Computed values

## Au2TaNb2 (Fmmm)
PBEsol results
volume of the unit cell: 345.1 Å³
number of formula units Z: 4
volume per atom: 17.26 Å³

## Y2SrH8 (P4/mmm)
HSE06 results
volume of the unit cell: 162.6 Å³
number of formula units Z: 1

## Pt4Ti (R-3m)
PBEsol results
volume of the unit cell (hexagonal axes, Z = 3): 225.4 Å³

## CoFeB2 (Pmc21)
LDA results
volume of the unit cell (8 atoms): 59.79 Å³

## Cu2LuAs2 (P-3m1)
PBEsol results
volume of the unit cell (Z = 1): 87.37 Å³

## AlZnAuTi (F-43m)
OFR2 results
volume of the unit cell (16 atoms): 248.8 Å³
volume per atom: 15.55 Å³

## rock salt RbBr (Fm-3m)
PBE results
volume of the unit cell (8 atoms): 345.6 Å³

## In4GaP2As3 (Imm2)
r2SCAN results
volume of the unit cell (20 atoms): 523.6 Å³

## IrHf (Pmma)
AM05 results
volume of the unit cell: 67.66 Å³
number of atoms in the cell: 4

## VMgAgSO3 (P1)
r2SCAN results
volume of the unit cell (7 atoms): 122.3 Å³
volume per atom: 17.46 Å³

## Pd2NiTi (P4/mmm)
optB86b-vdW results
volume of the unit cell (Z = 1): 54.82 Å³

## Pd5AlI2 (I4/mmm)
r2SCAN+rVV10 results
volume of the unit cell: 325.4 Å³
number of formula units Z: 2

## GaAl3N2As2 (Cmm2)
N12 results
volume of the unit cell: 245.1 Å³
number of atoms in the cell: 16

## BiSrLi (Pnma)
r2SCAN+D4 results
volume of the unit cell: 345.0 Å³
number of atoms in the cell: 12

## V2CrC2 (Cmc21)
SevenNet-l3i5 (machine-learned potential) results
volume of the unit cell: 190.8 Å³
number of atoms in the cell: 20

## Bi4Te4SeS (P2/m)
HSE06+D3(BJ) results
volume of the unit cell: 300.5 Å³
number of formula units Z: 1